r²SCAN predicts that Ga₃Ni₄MgLa₂ (P-4m2) has an energy above the convex hull of 52 meV per atom, a cohesive energy (E_coh) of 4.14 eV/atom, an electronic density of states at the Fermi level N(EF) of 0.72 per eV per atom, a band-structure Sommerfeld coefficient γ_band of 17.0 mJ/(mol K²) and a D_calc of 6.95 g cm⁻³.
r²SCAN predicts that Co₀.₆Fe₀.₂₉Nb₀.₁₁ metallic glass (remark: a learned potential made the glass; some cells are partly ordered) has a phonon contribution to the entropy at 300 K of 3.60 k_B per atom and a vibrational zero-point energy of 35.8 meV per atom.
PBEsol+DMFT gives NiOBr (Pmmn) a linear specific heat coefficient γ of 18.798 mJ/(mol K²).
PBEsol+DMFT at 600 K with a fixed double counting gives InNi₂Sc₆ (Immm) a share of the density of states projected onto magnetic ions at the poorer gap edge in dynamical mean-field theory (0 if there is no gap or a wide band sets it) of 0.00 % and an electronic heat capacity coefficient by DMFT of 25.2 mJ/(mol K²).
r²SCAN predicts that Ca3Pt4Ga2 (C2/m) has an energy above the convex hull of 64 meV per atom, a cohesive energy (E_coh) of 4.82 eV/atom, an electronic density of states at the Fermi level N(EF) of 0.40 per eV per atom, a band-structure Sommerfeld coefficient γ_band of 8.55 mJ/(mol K²), a D_calc of 9.16 g cm⁻³ and a formation energy with SOC of -0.939 eV/atom.
r²SCAN predicts that Mn5Co (Cmmm) has a CV at 50 K of 31.8 J/(mol K), a CV at 100 K of 90.0 J/(mol K), a CV at 200 K of 130.2 J/(mol K), a CV at 298 K of 140.4 J/(mol K), a CV at 600 K of 147.0 J/(mol K) and a CV at 1000 K of 148.8 J/(mol K).
PBEsol+DMFT gives V2TaSi2 (P4/mbm) a linear specific heat coefficient γ of 13.005 mJ/(mol K²).
r²SCAN gives Zn₂Y₃Si₃ (Cmcm) an energy above the convex hull of 88 meV per atom, a cohesive energy (E_coh) of 4.35 eV/atom, an electronic density of states at the Fermi level N(EF) of 0.48 per eV per atom, a band-structure Sommerfeld coefficient γ_band of 9.04 mJ/(mol K²) and a D_calc of 4.94 g cm⁻³.
r2SCAN+U predicts that CoZrSbO6 (P42nm) has a CV at 50 K of 18.9 J/(mol K), a CV at 100 K of 63.0 J/(mol K), a CV at 200 K of 131.4 J/(mol K), a CV at 298 K of 169.2 J/(mol K), a CV at 600 K of 207.0 J/(mol K) and a CV at 1000 K of 217.8 J/(mol K).
r²SCAN gives CoScC (C2/m) an energy above the convex hull of 114 meV per atom, a cohesive energy (E_coh) of 5.77 eV/atom, an electronic density of states at the Fermi level N(EF) of 0.36 per eV per atom, a band-structure Sommerfeld coefficient γ_band of 2.55 mJ/(mol K²) and a D_calc of 5.32 g cm⁻³.
r²SCAN gives HfLa₂CaP₄ (P2/m) an energy above the convex hull of 89 meV per atom, a cohesive energy (E_coh) of 5.28 eV/atom, an electronic density of states at the Fermi level N(EF) of 0.11 per eV per atom, a band-structure Sommerfeld coefficient γ_band of 2.08 mJ/(mol K²), a D_calc of 5.34 g cm⁻³ and a formation energy with SOC of -1.550 eV/atom.
PET-OMat, harmonic, on a structure that the potential relaxed and DFT didn't gives Sc4MgSi2 (Ibam) an upper-to-lower edge frequency ratio of the lowest phonon band gap (machine-learning potential, 1 if no gap) of 1.02, a vibrational zero-point energy calculated with a machine learning force field of 38.1 meV per atom and a MLIP vibrational entropy S_vib at 298 K of 197.4 J/(mol K).